{"compound": "AsFe48Sn15", "space_group": "Fmm2", "method": "r²SCAN", "E_form [eV atom⁻¹]": 0.1}